DFT results

CaAlC2 [R-3m] was studied in r²SCAN, where its volume of the conventional unit cell (hexagonal axes, Z = 6) equals 337.4 Å³ and its volume per atom equals 14.06 Å³.
LaYO2(O2) [Cm] was studied in r²SCAN, where its volume of the conventional unit cell (12 atoms) equals 169.7 Å³.
Within r²SCAN, Co3NiB2 (cobalt nickel boride) [Pma2] is found to have a volume of the conventional unit cell (12 atoms) of 103.1 Å³.
Within PET-OMat-S (machine-learned potential), Nb3VPt4Si4 (niobium vanadium platinum silicide) [Pm] is found to have a volume of the conventional unit cell of 181.6 Å³, a number of formula units Z of 1 and a volume per atom of 15.13 Å³.